At the MACE-MPA-0 (machine-learned potential) level, GaAlSb2 [#8] (remark: doubtful: it relaxed to a cell whose proportions differ from the given one's by over 8%) shows a cell volume V (8 atoms) of 193.0 Å³.